Calculated properties

formula & space group & theory & result \\
\hline
In2AlGaSe6 & P1 & r2SCAN & volume of the conventional unit cell (10 atoms) 275.4 Å³; volume per atom 27.54 Å³ \\
LiCuMn$_3$S$_4$ & Pban, #50 & PBE & unit cell volume 358.0 Å³; number of atoms in the cell 18 \\
Co$_3$ZnC & Pm$\bar{3}$m, #221 & PBEsol & volume of the unit cell (5 atoms) 50.49 Å³ \\
NaSr$_7$Zn$_8$O$_{16}$ & Cm, #8 & r2SCAN & cell volume V 871.7 Å³; number of atoms in the cell 64 \\
CdZn$_2$Te$_3$ & P3m1, #156 & AM05+U & volume of the unit cell (6 atoms) 179.6 Å³; volume per atom 29.93 Å³ \\
CaRh2Sn7 & I4/mmm & HSE06 & unit cell volume 462.5 Å³; number of atoms in the cell 20; volume per atom 23.13 Å³ \\
HfSeTe & R3m, #160 & LDA & unit-cell volume (hexagonal axes, Z = 3) 232.7 Å³ \\
Mn$_3$Ir & P6$_3$/mmc, #194 & PET-OMAD-S (machine-learned potential) & unit cell volume 89.99 Å³; number of atoms in the cell 8; volume per atom 11.25 Å³ \\